DFT results

Compound & Symmetry & Method & Remark & Result \\
\hline
BaCaPd$_2$O$_5$ & R3 & r2SCAN & - & net magnetic moment 0.00 μB/formula unit \\
Ca$_2$EuLa$_3$Zn$_3$In$_3$ & Imm2 & HSE12s & another spin order may be lower & magnetic moment per formula unit 7.18 μB \\
CuTiSbS4 & P4122 & r2SCAN+rVV10 & - & total magnetic moment 0.00 μB/formula unit \\
AgTaO3 & R-3 & r2SCAN & - & total magnetic moment per formula unit 0.00 μB \\
TaCo$_2$Ni & P4/mmm & PBEsol & - & total magnetic moment 0.77 μB per formula unit \\
BaBeGeO$_4$ & P31c & r2SCAN & - & net moment per formula unit 0.00 μB \\
RbPdCl$_3$ & Pm-3m & r2SCAN+rVV10 & - & net moment 0.00 μB/formula unit \\
α-SrGeO$_3$ & - & r2SCAN0 & - & total magnetic moment per formula unit 0.00 μB \\